According to HSE06, Sc8Pt4Cu2ZnCd (P2/m) has a conventional cell volume of 290.0 Å³ and a number of formula units Z of 1.
At the r2SCAN level, InAg5Ca12 (Immm) shows a unit cell volume (Z = 2) of 1127 Å³ and a volume per atom of 31.30 Å³.
According to r2SCAN, YB2C2 (P4/mbm) has a conventional cell volume of 101.9 Å³ and a number of atoms in the cell of 10.
According to GFN1-xTB (tight binding), ordered Sn0.2Si0.8 (R-3m) has a unit cell volume (hexagonal axes) of 710.6 Å³ and a number of atoms in the cell of 30.
At the r2SCAN+rVV10 level, Sn2CuSb3 (P3m1) shows a cell volume of 165.1 Å³ and a number of formula units Z of 1.
At the r2SCAN level, HfZrO4 (P4/mmm) shows a unit cell volume of 65.31 Å³ and a number of atoms in the cell of 6.
According to PBE, Ti2CN (R-3m) has a conventional cell volume (hexagonal axes, 12 atoms) of 118.4 Å³.
At the rVV10 level, ZrPt2Se4Te2 (P3m1) shows a unit cell volume (Z = 1) of 223.5 Å³.
According to r2SCAN, NbMoRuCo (F-43m) (remark: doubtful) has a unit cell volume (16 atoms) of 236.3 Å³.
At the PBEsol level, K2GaAlO4 (I-4) shows a unit-cell volume of 234.6 Å³ and a number of atoms in the cell of 16.
At the r2SCAN+rVV10 level, CuCsS (Cmcm) shows a cell volume (Z = 4) of 403.8 Å³.
According to PBE, Pt3Ge3BC (Amm2) has a cell volume (16 atoms) of 299.8 Å³.
According to MS2, RuAg (Pm-3m) has a unit-cell volume (Z = 1) of 29.91 Å³ and a volume per atom of 14.96 Å³.
At the r2SCAN+D3(BJ) level, C2H12F6N6Ti (C2/m) shows a volume of the conventional unit cell (54 atoms) of 510.3 Å³.
At the r2SCAN level, SnAlAgTe2S2 (C2) shows a cell volume of 406.2 Å³ and a number of formula units Z of 2.
According to TPSSh, AgNaTe (P4/nmm) has a cell volume V of 153.6 Å³ and a number of atoms in the cell of 6.
At the HSE06 level, Mo3Ir2Ni (P-6m2) shows a volume of the conventional unit cell of 84.40 Å³, a number of atoms in the cell of 6 and a volume per atom of 14.07 Å³.
At the PBEsol level, Fe2P2O7 (C2/m) shows a volume of the conventional unit cell (Z = 2) of 239.6 Å³.
At the AM05 level, SnS2O6 (Pa-3) shows a cell volume V of 521.7 Å³ and a number of formula units Z of 4.
According to r2SCAN+rVV10, GaZn2SbSe2 (P3m1) has a volume of the conventional unit cell of 147.4 Å³ and a number of atoms in the cell of 6.
At the r2SCAN level, PuNiBaS3 (Cmcm) shows a unit-cell volume of 549.1 Å³ and a number of formula units Z of 4.
At the GFN1-xTB (tight binding) level, NbTi3C2N2 (R3m) shows a unit cell volume (hexagonal axes, 24 atoms) of 215.8 Å³.
According to LDA, boron nitride (BN) (P-6m2) has a unit-cell volume (4 atoms) of 34.45 Å³.
According to LDA, Co2Mn2YLaP4 (C222) has a unit cell volume (Z = 2) of 283.5 Å³.